Calculated properties

Tm3ScTe6 (C2/m); PBE0; heat of formation -1.58 eV per atom
ZrTiO₄ (Pnc2); DFT-r2SCAN; mass per unit volume 4.95 g/cm^3; decomposition energy (negative if stable) 35 meV per atom; cohesive energy of the solid 7.12 eV per atom; vs measured: ZrTiO4 (orthorhombic, Pbcn): density 5.06 g/cm³